formula; space group; system; theory; isomer shift against CaSnO3 or SnO2 (Sn) [mm/s]; quadrupole splitting (Sn) [mm/s]; field gradient Vzz (Sn) [×10²¹ V/m²]; field gradient's asymmetry (Sn)
LaRh2SnGe; P4/nmm; 119Sn Mössbauer effect; DFT (r2SCAN); 1.66; 1.01; -12.2; 0.00
Cu3SnP7; P21/m; 119Sn Mössbauer effect; DFT (r2SCAN); 1.97; 1.16; -13.6; 0.45
K3SnAs3; Cm; 119Sn Mössbauer spectrum; r2SCAN+rVV10; 2.31; 1.58; -18.6; 0.41
BaCaSnBr6; P42nm; 119Sn Mössbauer effect; r2SCAN+rVV10; 4.25; 0.11; -1.39; 0.04
Au2AlSn; R-3m; 119Sn Mössbauer effect; DFT (r2SCAN); 2.56; 0.70; -8.50; 0.00
Mn3SnO8; P2; 119Sn Mössbauer effect; DFT (r2SCAN); 0.12; 0.49; -5.44; 0.73
Ti6Sn2N; P-3m1; 119Sn Mössbauer effect; DFT (r2SCAN); 1.49; -0.06; 0.72; 0.00
Sr2Ag3Zn4Sn; P-4m2; 119Sn Mössbauer effect; DFT (r2SCAN); 1.92; 0.86; -10.4; 0.00
Ti5Zn2Sn; I4/mmm; 119Sn Mössbauer effect; DFT (r2SCAN); 1.50; -0.17; 2.06; 0.00
TlPbSnBr6; P-31c; 119Sn Mössbauer effect; r2SCAN+rVV10; 2.86; 0.02; -0.184; 0.06
Y2Ag3Sn; Fmmm; 119Sn Mössbauer effect; DFT (r2SCAN); 1.78; -0.67; 8.07; 0.22
SnS2; Ibam; 119Sn Mössbauer effect; r2SCAN+rVV10; 1.35; 0.61; -6.69; 0.82